Simulation summary

Q: What does AM05 give for Ti3Ru2NiGa2Al (space group Amm2)?
A: The unit cell volume is 256.4 Å³ and the number of formula units Z is 2.

Task: estimate the r2SCAN+U+rVV10 result for MnFe3In4O12 (space group Pmma).
Answer: unit cell volume (Z = 2) 467.6 Å³

Task: estimate the r2SCAN+rVV10 result for KLi2WO3F3 (space group Immm).
Answer: unit cell volume 492.4 Å³ and number of atoms in the cell 40

Q: What does r2SCAN give for LaBiO2S (space group P3m1)?
A: The unit cell volume is 96.10 Å³ and the number of atoms in the cell is 5.

Task: estimate the PBE result for HfCo4Al8 (space group I4/mmm).
Answer: unit cell volume 359.9 Å³ and number of atoms in the cell 26

Q: What does EAM (force field) give for FePtPd (space group P1)?
A: The unit cell volume is 81.24 Å³, the number of atoms in the cell is 6 and the volume per atom is 13.54 Å³.

Task: estimate the r2SCAN result for monoclinic MoO2.
Answer: unit cell volume 131.4 Å³ and number of formula units Z 4

Task: estimate the r2SCAN+rVV10 result for Rb10K9In(N3)20 (space group P1).
Answer: unit cell volume 1360 Å³ and number of atoms in the cell 80

Q: What does r2SCAN give for CsCl-type LiHg (space group Pm-3m)?
A: The unit cell volume (Z = 1) is 35.86 Å³.

Task: estimate the PBEsol result for Au (space group I4/mmm).
Answer: unit cell volume (2 atoms) 34.24 Å³

Task: estimate the SevenNet-l3i5 (machine-learned potential) result for RuNiAu5Al (space group Pmm2).
Answer: unit cell volume (Z = 1) 130.1 Å³

Q: What does HSE06 give for Al4GaNPAs3 (space group Cm)?
A: The unit cell volume is 389.6 Å³ and the number of atoms in the cell is 20.

Q: What does PBEsol give for cubic SnTiO3 (space group Pm-3m)?
A: The unit cell volume is 59.31 Å³ and the number of atoms in the cell is 5.

Task: estimate the PBEsol result for half-Heusler TaRhSn.
Answer: unit cell volume (Z = 4) 229.7 Å³ and volume per atom 19.14 Å³

Q: What does BLYP give for AuSn2Bi (space group R-3m)?
A: The unit cell volume (hexagonal axes) is 382.5 Å³ and the number of atoms in the cell is 12.

Task: estimate the SevenNet-l3i5 (machine-learned potential) result for Ni3PtAg5 (space group Imm2).
Answer: unit cell volume (Z = 2) 279.2 Å³ and volume per atom 15.51 Å³

Task: estimate the MACE-MPA-0 (machine-learned potential) result for RuCoPtSi6 (space group Cmmm).
Answer: unit cell volume 532.4 Å³, number of atoms in the cell 36 and volume per atom 14.79 Å³

Task: estimate the r2SCAN+rVV10 result for Na3V6N11 (space group P4bm).
Answer: unit cell volume 546.2 Å³ and number of formula units Z 2

Task: estimate the LDA result for Ca3Y3P3Te2S (space group Cm).
Answer: unit cell volume 585.4 Å³ and number of formula units Z 2

Q: What does PET-OMat-S (machine-learned potential) give for orthorhombic WP?
A: The unit cell volume (Z = 4) is 117.3 Å³ and the volume per atom is 14.66 Å³.

Task: estimate the PBEsol result for NaBeAs (space group P63/mmc).
Answer: unit cell volume 110.9 Å³ and number of formula units Z 2

Task: estimate the HSE06 result for LaYO3 (space group Ibca).
Answer: unit cell volume 1320 Å³ and number of formula units Z 16

Task: estimate the HSE06 result for Ga7N3Sb4 (space group R3).
Answer: unit cell volume (hexagonal axes) 818.5 Å³ and number of atoms in the cell 42

Task: estimate the r2SCAN result for CdIn (space group R-3m).
Answer: unit cell volume (hexagonal axes, Z = 6) 287.9 Å³